Crystal, Symmetry, Theory, Remark, Result
Ca3 S4 Se1 Sr3 Te1, "C2, monoclinic", HSE06, -, volume of the conventional unit cell 1316 Å³; number of atoms in the cell 48
Al1 Ga1, "I4₁/amd, tetragonal", r2SCAN, -, volume of the conventional unit cell 132.3 Å³; number of formula units Z 4
Al2 Ga3 In1 N6, "P3m1, trigonal", MACE-MPA-0 (machine-learned potential), -, volume of the conventional unit cell (Z = 1) 143.8 Å³
FeRu5B12, Pmm2, r2SCAN, -, volume of the conventional unit cell 158.0 Å³; number of formula units Z 1
CaCoSi, P4/nmm, PBE, -, volume of the conventional unit cell (Z = 2) 113.3 Å³; volume per atom 18.88 Å³
Rb1 S2 Y1, "P-3m1, trigonal", r2SCAN, -, volume of the conventional unit cell 110.8 Å³; number of formula units Z 1
AlB2-type YB₂, -, PBEsol, -, volume of the conventional unit cell 35.48 Å³; number of formula units Z 1
Au2 F12 Sr1, "P-4m2, tetragonal", HSE06+D3, -, volume of the conventional unit cell (Z = 1) 253.4 Å³
Al1 Rh4 Sc3, "R-3m, rhombohedral", r2SCAN, -, "volume of the conventional unit cell (hexagonal axes, 24 atoms) 375.8 Å³"
Bi2 F1 Ga1 O4, "C2/m, monoclinic", PBEsol, -, volume of the conventional unit cell (Z = 2) 206.7 Å³
Mo1 N2 Ta1, "P-3m1, trigonal", PBE, -, volume of the conventional unit cell (4 atoms) 41.96 Å³; volume per atom 10.49 Å³
Mo2 N3 Ti1, "P-3m1, trigonal", PET-OMat-S (machine-learned potential), -, volume of the conventional unit cell 119.5 Å³; number of formula units Z 2; volume per atom 9.960 Å³
Cd1 Hg1 Se1 Te1, "Pmm2, orthorhombic", PBE, -, volume of the conventional unit cell 133.5 Å³; number of atoms in the cell 4; volume per atom 33.38 Å³
C2 Mo3, "R-3c, rhombohedral", r2SCAN, -, "volume of the conventional unit cell (hexagonal axes, 30 atoms) 350.7 Å³"
C3 Ga2 In1 Tl3, "P-62m, hexagonal", PET-MAD-S 1.6 (machine-learned potential), -, volume of the conventional unit cell 177.2 Å³; number of atoms in the cell 9
Pt1 Si4 Ti2 W1, "Pm, monoclinic", PET-OMat-S (machine-learned potential), -, volume of the conventional unit cell (Z = 1) 120.1 Å³
Cu2 Se1, "Pn-3m, cubic", revPBE, -, volume of the conventional unit cell (6 atoms) 146.8 Å³
Bi1 In2 P1, "R3m, rhombohedral", PET-OMAD-S (machine-learned potential), -, "volume of the conventional unit cell (hexagonal axes, Z = 3) 373.6 Å³; volume per atom 31.14 Å³"
Br4 Cl2 Re1 Tl2, "C2/m, monoclinic", PET-OMat-S (machine-learned potential), not the ground state, volume of the conventional unit cell (18 atoms) 574.4 Å³; volume per atom 31.91 Å³
Li8Sn11OsBr32, C2/m, HSEsol, -, volume of the conventional unit cell (104 atoms) 3191 Å³
Co1 Ir1 Nb1 Ni1, "Pmmm, orthorhombic", PBEsol, -, volume of the conventional unit cell (4 atoms) 51.15 Å³
Lu3 N1 Zn1, "Pm-3m, cubic", r2SCAN, -, volume of the conventional unit cell (5 atoms) 97.95 Å³
Co3 Ni2 Si10, "I4/mmm, tetragonal", PET-OMat-S (machine-learned potential), -, volume of the conventional unit cell (Z = 2) 387.1 Å³
In2GaAlSe6, P-6m2, PET-MAD-S 1.6+D3(BJ) (machine-learned potential), -, volume of the conventional unit cell 241.9 Å³; number of formula units Z 1